Simulation summary

Cs$_2$LuScTe$_4$ (R$\bar{3}$m) (2/2 superlattice) was studied in DFT (PBEsol), where its E$_f$ equals -1.28 eV atom⁻¹.

RbAgAsCl$_6$ (C2) was studied in DFT (PBEsol), where its E$_f$ equals -0.90 eV atom⁻¹.

Within r2SCAN+rVV10, C$_{22}$H$_{12}$F$_8$N$_6$NiO$_2$ (P$\bar{1}$) is found to have an E$_f$ of -0.41 eV atom⁻¹.

Ti$_4$CoGe (P4/mcc) was studied in r2SCAN meta-GGA, where its E$_f$ equals -0.37 eV atom⁻¹.

Within r2SCAN+U, Ce$_2$Br$_5$F$_2$ (Cmmm) is found to have an E$_f$ of -2.57 eV atom⁻¹.

CaAu$_2$In (Fm$\bar{3}$m) was studied in RPA@r2SCAN, where its E$_f$ equals -0.56 eV atom⁻¹.

Within r2SCAN meta-GGA, Mo$_3$CoGe$_8$ (C2/m) is found to have an E$_f$ of 0.05 eV atom⁻¹.

MoTe$_2$O$_7$ (P2$_1$/c) was studied in r2SCAN meta-GGA, where its E$_f$ equals -1.47 eV atom⁻¹.

Ti4Sn2CN (P-3m1) was studied in r2SCAN meta-GGA, where its E$_f$ equals -0.98 eV atom⁻¹.

Tl$_2$AgCeCl$_6$ (P2$_1$/c) was studied in r2SCAN+U, where its E$_f$ equals -1.68 eV atom⁻¹.

Tl$_2$GeSe$_3$ (P$\bar{1}$) was studied in r2SCAN+rVV10, where its E$_f$ equals -0.43 eV atom⁻¹.

Within r2SCAN+U, Sr$_2$NiV$_{11}$O$_{22}$ (Pm) is found to have an E$_f$ of -2.55 eV atom⁻¹.

Within r2SCAN meta-GGA, Ti$_2$Nb$_3$W$_5$Si$_8$N$_{22}$ (P$\bar{6}$m2) is found to have an E$_f$ of -1.17 eV atom⁻¹.

LaGaSe$_2$ (R$\bar{3}$m) was studied in r2SCAN+rVV10, where its E$_f$ equals -1.43 eV atom⁻¹.

Within r2SCAN+rVV10, IrPdIn2 (P21) is found to have an E$_f$ of -0.33 eV atom⁻¹.

KTlPbS2 (C2/m) was studied in r2SCAN+rVV10, where its E$_f$ equals -0.73 eV atom⁻¹.